DFT results

Formula & Symmetry & System & Method & Remark & Result \\
\hline
CuAgIn$_2$ & Amm2 & - & DFT (r2SCAN) & - & permittivity at 633 nm (ε1) -20; permittivity at 633 nm (ε2) 21 \\
Ba$_2$MoWO$_8$ & I-4 & - & HSE06+BSE & - & binding energy of the lowest direct exciton 2.216 eV; energy of the lowest bright exciton 4.636 eV; refractive index at 589 nm with excitons 1.932 \\
MnRuZn$_2$ & I4/mmm & - & DFT (r2SCAN) & - & mean Bader charge (Mn) 0.64 e; mean Bader charge (Ru) -0.72 e; mean Bader charge (Zn) 0.04 e \\
Zn2GeS4 & I-42m & at 600 K & DFT (r2SCAN) & - & frequency below which heat is carried in 100 nm grains (50%) 56 cm-1; frequency below which heat is carried in 100 nm grains (90%) 88 cm-1 \\
mercuric iodate & P2$_1$ & - & hybrid DFT (HSE06) & - & calculated least direct gap 4.29 eV; calculated band gap with spin-orbit coupling 4.19 eV; calculated least direct gap with spin-orbit coupling 4.21 eV \\
Mg$_2$B$_{24}$C & P-4n2 & Al-on-C substitution (Al$_{\mathrm{C}}$) & r2SCAN with HSE06 band edges & further charges may be stable & zero phonon line (hole capture at charge -1) 1.73 eV; relaxation energy (hole capture at charge -1) 0.32 eV; mean phonon energy (hole capture at charge -1) 72 meV; lower bound on the Huang Rhys factor (hole capture at charge -1) 4.4; classical barrier to nonradiative capture (hole capture at charge -1) 1.56 eV; emission peak if radiative (hole capture at charge -1) 1.41 eV \\
InAl$_3$N$_4$ & Cm & Pd-on-Al substitution (Pd$_{\mathrm{Al}}$) & r2SCAN, against HSE06's band edges & - & defect's donor level, below the conduction-band bottom 2.58 eV; defect's acceptor level, above the valence-band top 1.86 eV; defect's deepest level, from the nearer band edge 1.65 eV \\
Ti$_3$Ru$_4$Al & Pmmm & - & DFT (r2SCAN) & - & electrons per atom (filled shells, Ti 3d) 2.7; band centre from the Fermi level (filled shells, Ti 3d) -2.38 eV; electrons per atom (filled shells, Ru 4d) 7.4; band centre from the Fermi level (filled shells, Ru 4d) -2.49 eV; electrons per atom (filled shells, Al 3p) 2.2; band centre from the Fermi level (filled shells, Al 3p) -3.34 eV \\